Computed values

Calculations on SnInNb12Si4C6 (P-6) with r2SCAN meta-GGA yield a unit cell volume (Z = 1) of 349.7 Å³.